First-principles data

| compound | symmetry | theory | largest electronic linear electro-optic coefficient r^el [pm/V] |
|---|---|---|---|
| Mg2Ti3O8 | P63mc | DFT-r2SCAN | 0.51 |